First-principles data

With HSE12s, we obtain for V2IrRh5 [Amm2] a cell volume (16 atoms) of 209.5 Å³.
Calculations on ilmenite-type MgSnO3 [R-3, #148] with DFT-HSE06 yield a unit cell volume (hexagonal axes, Z = 6) of 337.5 Å³.
Calculations on Cu2 Te1 [Cmcm, #63] with rVV10 yield a unit cell volume of 243.6 Å³ and a number of atoms in the cell of 12.
With r²SCAN+rVV10, we obtain for Al1 Au2 Na1 [P63/mmc, #194] a volume of the unit cell (Z = 2) of 150.2 Å³.
Calculations on Au3 Rh1 V4 [I4/mmm, #139] with DFT-HSE06 (remark: doubtful: a missing or small moment may come from starting with too little spin, or none) yield a unit-cell volume of 232.0 Å³, a number of atoms in the cell of 16 and a volume per atom of 14.50 Å³.
Calculations on FeGa(AsO4)2 [I-4] with r²SCAN+U yield a unit-cell volume of 812.6 Å³, a number of formula units Z of 4 and a volume per atom of 16.93 Å³.
With DFT-HSE06, we obtain for ZrTi3C4 [I4/mmm] a unit cell volume of 172.2 Å³ and a number of formula units Z of 2.
Calculations on Al1 As1 with CHGNet 0.3.0 (machine-learned potential) yield a unit-cell volume (Z = 4) of 188.5 Å³.
Calculations on Br3 F3 In2 Np1 [Imm2, #44] with DFT-r2SCAN yield a cell volume (Z = 4) of 817.9 Å³ and a volume per atom of 22.72 Å³.
Calculations on Pd8 Pt1 [I4/mmm, #139] with SOGGA11 yield a conventional cell volume of 274.2 Å³ and a number of formula units Z of 2.
Calculations on F2 Li1 O2 Os1 [P-421m, #113] with DFT-r2SCAN yield a volume of the conventional unit cell of 128.9 Å³ and a number of formula units Z of 2.
With PET-OMat-S+D3(BJ) (machine-learned potential), we obtain for Cd2 S1 Se1 [Pmc21, #26] a unit cell volume of 215.3 Å³ and a number of atoms in the cell of 8.
With MACE-MPA-0 (machine-learned potential), we obtain for Ni1 Pd1 Si2 [Pmn21, #31] a unit-cell volume of 107.9 Å³, a number of formula units Z of 2 and a volume per atom of 13.48 Å³.
Calculations on As2 Os3 [P-3m1, #164] with DFT-HSE06 yield a volume of the conventional unit cell (Z = 1) of 76.46 Å³.
With DFT-PBE, we obtain for Au1 Cu2 Mn3 Sn2 [Pm, #6] a volume of the conventional unit cell (Z = 1) of 126.6 Å³ and a volume per atom of 15.82 Å³.
Calculations on Au2 Lu2 Sc1 [P-3m1, #164] with DFT-r2SCAN yield a conventional cell volume (Z = 1) of 119.2 Å³.
Calculations on rock salt LiBr [Fm-3m, #225] with PBE+D3(BJ) yield a conventional cell volume (8 atoms) of 156.2 Å³.
With SevenNet-l3i5 (machine-learned potential), we obtain for Nb2 Ni3 Pt6 Sc1 [C2/m, #12] a unit cell volume of 360.4 Å³ and a number of atoms in the cell of 24.
Calculations on Cu2 Si1 Te4 Zn1 [P1, #1] with DFT-PBEsol yield a unit-cell volume of 415.4 Å³ and a number of formula units Z of 2.
Calculations on scheelite-type YVO4 [I41/a, #88] with PET-MAD-S 1.6 (machine-learned potential) yield a unit cell volume of 284.3 Å³ and a number of atoms in the cell of 24.
Calculations on AlSb [F-43m] with DFT-PBE yield a cell volume V of 240.5 Å³ and a number of formula units Z of 4.
With r²SCAN+rVV10, we obtain for Co1 Pa1 Te2 [R3m, #160] a cell volume V (hexagonal axes, Z = 3) of 340.9 Å³ and a volume per atom of 28.41 Å³.
Calculations on Ag2 Cl4 Pb1 [C2/m, #12] with GFN1-xTB (tight binding) yield a unit cell volume of 365.2 Å³, a number of formula units Z of 2 and a volume per atom of 26.09 Å³.
Calculations on In1 Sb1 with WC yield a cell volume V (Z = 4) of 281.6 Å³ and a volume per atom of 35.20 Å³.